Within r2SCAN, Sc2SiSb (space group Cmcm) is found to have a cell volume per atom of 21.7 Å³ per atom.

Rh2CuPb (space group Fm-3m) was studied in r2SCAN, where its cell volume per atom equals 15.3 Å³ per atom.